First-principles data

Task: estimate the PBEsol result for BaAg3Si [I4mm, No. 107].
Answer: volume of the unit cell 222.7 Å³ and number of formula units Z 2

Q: What does MACE-MPA-0 (machine-learned potential) give for In2Al2P3As [Cmm2]?
A: The unit cell volume is 385.4 Å³, the number of formula units Z is 2 and the volume per atom is 24.09 Å³.

Task: estimate the LDA result for WTaNbC3 [P3m1, No. 156].
Answer: unit-cell volume (6 atoms) 63.60 Å³

Q: What does PET-OMAD-S (machine-learned potential) give for MgSiN2 [P3m1, No. 156]?
A: The unit cell volume is 43.56 Å³ and the number of atoms in the cell is 4.

Task: estimate the HSEsol result for HfCu3S4 [P-43m].
Answer: unit-cell volume 168.5 Å³ and number of formula units Z 1

Q: What does r2SCAN+rVV10 give for Na2YScTe4 [P2/m, No. 10]?
A: The unit cell volume is 238.5 Å³, the number of formula units Z is 1 and the volume per atom is 29.81 Å³.

Task: estimate the r2SCAN result for Mg16Hf7MoO32 [C2/m, No. 12].
Answer: unit-cell volume 1422 Å³, number of atoms in the cell 112 and volume per atom 12.70 Å³

Q: What does rev-vdW-DF2 give for MgLaNi2Zn2 [P-3m1, No. 164]?
A: The unit cell volume is 105.8 Å³ and the number of atoms in the cell is 6.

Task: estimate the r2SCAN result for In3GaNAs3 [Amm2, No. 38].
Answer: conventional cell volume (Z = 2) 377.3 Å³ and volume per atom 23.58 Å³

Task: estimate the PET-OMat-S (machine-learned potential) result for SnSi4C5 [P3m1].
Answer: cell volume 116.1 Å³ and number of formula units Z 1

Q: What does r2SCAN give for CaNbN2 [P4/nmm, No. 129]?
A: The cell volume V is 118.8 Å³ and the number of formula units Z is 2.

Q: What does optB86b-vdW give for MnP-type ZrTe?
A: The cell volume (Z = 4) is 194.7 Å³.

Q: What does r2SCAN give for MgPb3S2Se2 [R3m, No. 160]?
A: The cell volume V (hexagonal axes) is 618.0 Å³ and the number of atoms in the cell is 24.

Q: What does PBEsol give for ZrTiV4N2 [Imma]?
A: The volume of the conventional unit cell (32 atoms) is 388.4 Å³.

Task: estimate the vdW-DF result for Sc3HfCd4 [P4/mmm, No. 123].
Answer: unit cell volume 178.6 Å³, number of formula units Z 1 and volume per atom 22.32 Å³

Q: What does r2SCAN+rVV10 give for CuInSn2SiN4 [P2_1, No. 4]?
A: The unit-cell volume is 267.1 Å³ and the number of formula units Z is 2.

Task: estimate the PBEsol result for Y2Si3Ge3 [C2/m].
Answer: volume of the unit cell 614.2 Å³ and number of formula units Z 4

Task: estimate the r2SCAN+D3(BJ) result for KRb2Au3Sb2 [R-3m].
Answer: unit cell volume (hexagonal axes) 764.6 Å³ and number of formula units Z 3

Task: estimate the HSE06 result for RbLi2AcSb2 [C2/m, No. 12].
Answer: cell volume V 384.5 Å³ and number of formula units Z 2

Task: estimate the PET-OMat-S (machine-learned potential) result for NbNiCo2 [P4/mmm, No. 123].
Answer: cell volume V (Z = 1) 48.76 Å³ and volume per atom 12.19 Å³

Task: estimate the r2SCAN+rVV10 result for BaIn2Te4 [I-4, No. 82].
Answer: unit cell volume (Z = 2) 537.6 Å³

Q: What does HSE06 give for K2Se [Fdd2]?
A: The volume of the unit cell is 875.5 Å³ and the number of atoms in the cell is 24.

Q: What does r2SCAN give for Sc2MnIn [P4/mmm, No. 123]?
A: The unit cell volume is 83.60 Å³, the number of formula units Z is 1 and the volume per atom is 20.90 Å³.

Task: estimate the MACE-MPA-0 (machine-learned potential) result for Zr3Ti3GaBi2 [P-62m, No. 189].
Answer: unit-cell volume 186.8 Å³ and number of atoms in the cell 9

Task: estimate the LDA result for MoMnIrGe [F-43m, No. 216].
Answer: volume of the unit cell 215.3 Å³ and number of atoms in the cell 16

Task: estimate the PBEsol result for In6NP4As [R3].
Answer: cell volume V (hexagonal axes) 854.9 Å³, number of atoms in the cell 36 and volume per atom 23.75 Å³

Task: estimate the r2SCAN+U result for Sr2NiPtO6 [P2_1/c, No. 14].
Answer: unit cell volume 245.2 Å³, number of formula units Z 2 and volume per atom 12.26 Å³

Q: What does LDA give for anatase HfO2 [I41/amd]?
A: The volume of the unit cell (12 atoms) is 161.8 Å³.

Q: What does GFN1-xTB (tight binding) give for TaNb2WSe8 [Imm2]?
A: The unit cell volume (24 atoms) is 423.9 Å³.

Task: estimate the r2SCAN result for KNiPb4 [I4/mcm, No. 140].
Answer: cell volume V 744.2 Å³ and number of formula units Z 4

Task: estimate the PET-OMAD-S (machine-learned potential) result for Ba4Sn [I4/m, No. 87] (remark: doubtful: it relaxed to a cell whose proportions differ from the given one's by over 8%).
Answer: unit cell volume 510.5 Å³, number of formula units Z 2 and volume per atom 51.05 Å³

Task: estimate the HSE06 result for Rb3TeF [Pm-3m, No. 221].
Answer: unit cell volume (Z = 1) 171.5 Å³